Calculated properties

SCAN+rVV10 run on cubic CaInBr6 (Fm-3m) finished: unit-cell volume (32 atoms) = 1326 Å³
r2SCAN+SOC run on tetragonal Au4Al2Sn3BiSb2 (I-42m) finished: unit cell volume (24 atoms) = 585.5 Å³
PBEsol run on orthorhombic ZrMoSi (Pnma) finished: conventional cell volume (12 atoms) = 198.3 Å³, volume per atom = 16.53 Å³
PBE run on tetragonal Y3Ge6N11 (P4bm) finished: volume of the unit cell (40 atoms) = 560.8 Å³
MACE-MPA-0 (machine-learned potential) run on hexagonal UPdIn (P-62m) finished: cell volume (9 atoms) = 197.3 Å³
WC run on monoclinic ZnAl6SiN8 (Pm) finished: volume of the conventional unit cell (Z = 1) = 168.1 Å³
PBEsol run on orthorhombic Pb2O3 (Pnma) finished: unit-cell volume (Z = 4) = 298.9 Å³
r2SCAN+D3(BJ) run on orthorhombic Nb2VReS8 (Imm2) finished: unit cell volume (Z = 2) = 438.8 Å³
PET-OMat-S (machine-learned potential) run on Pd3Cd2 (I4/mmm) finished: unit cell volume (Z = 2) = 170.9 Å³, volume per atom = 17.09 Å³
r2SCAN run on monoclinic K2S2O5 (P21/m) finished: volume of the conventional unit cell = 315.9 Å³, number of formula units Z = 2
r2SCAN run on monoclinic ordered Cd2P3I0.5Cl0.5 (C2) finished: cell volume V (24 atoms) = 563.2 Å³
LDA run on cubic MgSe (I-43m) finished: volume of the unit cell = 512.6 Å³, number of atoms in the cell = 16, volume per atom = 32.04 Å³
PBE run on trigonal Zn3SSeTe (P3m1) finished: unit cell volume = 146.0 Å³, number of formula units Z = 1
MACE-MPA-0 (machine-learned potential) run on trigonal BaCdAlSi2 (P3m1) finished: volume of the unit cell = 131.9 Å³, number of formula units Z = 1
MACE-MPA-0 (machine-learned potential) run on rhombohedral BiTl2FeO6 (R3) (remark: not the ground state) finished: unit cell volume (hexagonal axes, Z = 3) = 428.6 Å³
PBEsol run on orthorhombic TaWO5 (Amm2) finished: volume of the conventional unit cell (14 atoms) = 189.1 Å³, volume per atom = 13.50 Å³
PBEsol run on Cs3RbCl4 (Pm-3m) finished: cell volume (8 atoms) = 318.4 Å³
MACE-MPA-0 (machine-learned potential) run on double perovskite Ba2LuSbO6 finished: unit cell volume (40 atoms) = 597.2 Å³
PBEsol run on B8 BaO finished: unit cell volume = 79.44 Å³, number of formula units Z = 2
PET-MAD-S 1.6 (machine-learned potential) run on trigonal BaSrZn2SiGa (P3m1) finished: unit cell volume (6 atoms) = 155.8 Å³
PBEsol run on tetragonal KCu4Se3 (P4/mmm) finished: cell volume (8 atoms) = 149.9 Å³
HSE06 run on tetragonal W2SiP (P4mm) finished: unit-cell volume = 55.10 Å³, number of atoms in the cell = 4
r2SCAN run on CdUO4 (R-3m) finished: volume of the conventional unit cell (hexagonal axes, Z = 3) = 226.4 Å³
r2SCAN run on rhombohedral Pb4LaSb3O13 (R3m) finished: unit cell volume (hexagonal axes, Z = 3) = 951.3 Å³